First-principles data

r²SCAN predicts that AlCrS3 (Pnma) has an E_hull of 0.0 meV/atom, a crystal binding energy relative to isolated atoms of 4.35 eV per atom and a ρ of 2.82 g/cm^3.